Computed values

Q: What does HSE06 give for the (101) surface plane of Ca3Al2O6 (space group I4/mmm, no. 139) (7.2 Å film)?
A: The ⟨d_NN⟩ is 1.948 Å, the geometric slab thickness excluding atomic radii is 6.946 Å and the shortest interatomic contact is 1.750 Å.

Task: estimate the r²SCAN with HSE06 band edges result for Sr_i in tetragonal perovskite SrSnO3 (remark: further charges may be stable).
Answer: (1+/2+) charge transition level above the VBM 3.42 eV, (1+/2+) charge transition level below the CBM 0.05 eV, (0/1+) charge transition level above the VBM 3.46 eV and (0/1+) charge transition level below the CBM 0.01 eV

Task: estimate the r2SCAN result for Ca2ZnAl2 (space group Immm).
Answer: plasma energy 4.27 eV, Fermi velocity v_F (rms) 6.06 ×10⁵ m/s, interconnect figure of merit ρλ 17.4 ×10⁻¹⁶ Ω m², lowest free-carrier plasma energy 2.84 eV, largest principal value of ω_p 4.96 eV and product of resistivity and electron mean free path along the most favourable axis 13.2 ×10⁻¹⁶ Ω m²

Task: estimate the r2SCAN result for Sc4Sb3S (space group Cmmm).
Answer: C11 136 GPa, C12 27.0 GPa, C13 63.4 GPa, C22 175 GPa, C23 28.9 GPa and C33 129 GPa

Task: estimate the r²SCAN with HSE06 band edges result for interstitial H in Mg2Ti3O8 (space group P63mc) (in the growth that favours it most) (remark: further charges may be stable).
Answer: energy of formation for net charge +1 with the electron chemical potential at the VBM -2.98 eV, energy of formation for net charge 0 with the electron chemical potential at the VBM 0.73 eV and energy of formation for net charge -1 with the electron chemical potential at the VBM 5.84 eV

Q: What does r²SCAN+rVV10 give for Nb7Ge (space group I4/mmm, no. 139) (+3% uniaxial strain along [110])?
A: The mean density of states in a window of roughly ±0.2 eV centred on E_F is 1.099 states/eV per atom.

Task: estimate the HISS result for Co11Si5 (space group Pm-3m, no. 221).
Answer: computed VBM–CBM gap 0.00 eV

Task: estimate the r2SCAN result for Eu2(CN2)Cl2 (space group C2/m, no. 12).
Answer: modulus of elasticity in shear 19.4 GPa, Young's modulus E 51.2 GPa, Poisson's coefficient ν 0.32, density 4.80 g/cm3, bulk modulus (K) 46.4 GPa and elastic anisotropy index Aᵁ 0.67

Q: What does r²SCAN+U give for BaCo2(AsO4)2 (space group R-3)?
A: The bulk modulus K is 67 GPa.

Task: estimate the r2SCAN result for LaGdPd2P2O2 (space group P4mm, no. 99).
Answer: E_form -2.05 eV/atom

Q: What does r²SCAN+rVV10 give for Ag3TaSe2S2 (space group C2, no. 5)?
A: The total magnetic moment per atom is 0.00 μB per atom.

Task: estimate the r2SCAN result for the (100) surface of La3Ag (space group P4/mmm) (ending in half a plane of La over LaAg).
Answer: half the trace of the surface stress tensor (tensile positive) 0.7 N/m

Q: What does r²SCAN and r²SCAN+rVV10 give for AgCu2NbSe4 (space group P-42m, no. 111)?
A: The ε(0) is 6.9.

Task: estimate the PET-OMat-S (machine-learned potential) result for neutral V_In (site 2 of 2) in Ag15In4Sn (space group P4/mmm, no. 123) (40-atom cell, from the pure elements).
Answer: formation enthalpy 0.73 eV

Task: estimate the PBEsol result for Zr2Ir3AlGe (space group R3m, no. 160).
Answer: density 12.02 g/cm3 and ΔE vs. competing phases 57 meV/atom

Q: What does HSE06 give for Mn on Ge's site in amorphous GeO2 (mean over sites) (remark: this method missed its lab check; a learned potential made the glass; only 2 of 6 sites gave a value)?
A: The vertical transition level (-1 → -2) relative to the valence band maximum is 6.27 eV and the E_c − E_vert(-1→-2) is -1.09 eV.

Q: What does PBEsol give for BaCF (space group C2/m, no. 12) (+1.2% biaxial strain in the (001) plane)?
A: The wavenumber of the lowest-lying optical phonon at the Brillouin zone centre (negative if imaginary) is 53.78 cm^-1, the direction-averaged optical dielectric constant is 2.986 and the orientationally averaged refractive index in the long-wavelength limit is 1.728.

Q: What does r2SCAN give for Sr2Au4SnSi3 (space group P-4m2, no. 115)?
A: The 5d orbital population per Au atom (occupied states) is 9.6, the centroid of the occupied Au 5d PDOS (E_F = 0) is -5.33 eV, the 5s orbital population per Sn atom (occupied states) is 1.6, the centroid of the occupied Sn 5s PDOS (E_F = 0) is -7.47 eV, the 5p orbital population per Sn atom (occupied states) is 2.9 and the centroid of the occupied Sn 5p PDOS (E_F = 0) is -3.50 eV.

Q: What does r2SCAN give for Li4Au2CdAl (space group P-4m2, no. 115)?
A: The first-neighbor distance r(Au–Al) is 2.63 Å, the first-neighbor distance r(Li–Au) is 2.63 Å, the Li–Li nearest-neighbor distance is 2.71 Å and the first-neighbor distance r(Li–Cd) is 2.76 Å.

Q: What does LDA give for Ca2PbTe3 (space group Immm)?
A: The atomic volume is 31.1 Å³ per atom.

Task: estimate the r²SCAN+U result for V2Si2O7 (space group Fd-3m, no. 227).
Answer: width of the fully spin-polarized energy window below the VBM 1.28 eV and absolute difference between majority- and minority-spin CBM energies 1.09 eV

Task: estimate the r²SCAN with HSE06 band edges result for a HfZn2 contact to ZnO(000-1) (remark: this method failed its lab check).
Answer: n-type barrier height 0.07 eV and p-type barrier height 2.43 eV

Q: What does r²SCAN+rVV10 give for Sr4PbSe5 (space group I4/m, no. 87)?
A: The electron density-of-states effective mass is 4.4 mₑ, the N_C (300 K) is 2.3e+20 per cm³, the ΔE to next CB is 0.72 eV, the m_h is 0.42 mₑ, the valence band DOS mass is 3.2 mₑ and the effective density of states in the valence band at 300 K is 1.4e+20 per cm³.

Q: What does r²SCAN+rVV10 give for orthorhombic GeSe(100) covered by cubic Ni3Ge(110)?
A: The minimum atom–atom distance between film and substrate is 2.24 Å and the interface dipole (ID) is 0.491 eV.